Simulation summary

At the PBEsol level, Na2Au [I4/mcm] shows a twice the first moment of the Eliashberg function α²F(ω) of 30 meV² and a logarithmically averaged phonon energy ħω_log of 8.6 meV.